Simulation summary

Compound; Symmetry; Case; Functional; Remark; Result
Rb5AgO2Te; P4/mmm; -; DD-r2SCANH; -; calculated smallest direct gap 3.539 eV
CaHgO2; R-3m; -; DFT-HSE06; -; calculated band gap 3.88 eV
LaNi4Si; Cmmm, no. 65; -; DFT-r2SCAN; -; "superconducting temperature at other mu star (0.10) 0.36 K; superconducting temperature at other mu star (0.16) 0.00 K"
RbMnAcBr6; P-31c, no. 163; -; r2SCAN+U+rVV10; -; net moment 0.00 μB/atom
W2IrPt; P4/mmm, no. 123; -; OFR2; doubtful: it includes the strain energy of another functional's geometry; energy of formation -0.24 eV/atom
α-Ge3N4; -; interstitial Ge (Ge_i); r2SCAN with HSE06 band edges; -; "unpaired electrons (charge +2) 0.00; unpaired electrons (charge +1) 1; unpaired electrons (charge 0) 0.00; unpaired electrons (charge -2) 0.00"
ScZr2Rh3; P4/mmm, no. 123; -; DFT-r2SCAN; -; "shear modulus 26.5 GPa; Young's modulus 75.4 GPa; Poisson ratio 0.42; density 8.56 g/cm³; hydrostatic bulk modulus 160 GPa; universal anisotropy index 3.2"
fcc Pt(110) on orthorhombic V2MoO8(010); -; -; r2SCAN+rVV10 with HSE06 band edges; this method failed a lab check: a barrier's change between two metals on one substrate; "electron barrier -0.0192 eV; hole barrier 1.97 eV"
Lu2Sc2Cu4O4Se3S; I4mm, no. 107; -; optB88-vdW; doubtful: it includes the strain energy of another functional's geometry; energy of mixing from LuScCu2O2Se2 and LuScCu2O2S2 in the P4mm structure 4.058 meV/atom
CaTi(SO4)3; R3c, no. 161; -; DFT-r2SCAN; -; "highest phonon frequency 1354 cm-1; mean phonon frequency 509 cm-1; Debye temperature of the mean phonon frequency 977 K; widest phonon gap 218 cm-1; zero point energy 94.7 meV/atom; isochoric specific heat at 298 K 0.722 J/(g K)"
BeMg3SeTeS2; Cm, no. 8; -0.8% uniaxial strain along [010]; DFT-r2SCAN; -; "lowest optical phonon at the zone centre (negative if imaginary) 65.42 cm⁻¹; mean electronic relative permittivity 4.579; long-wavelength refractive index (mean over directions) 2.140"
La12Mn5C15; P-62m, no. 189; -; DFT-r2SCAN; -; volume 17.8 Å³/atom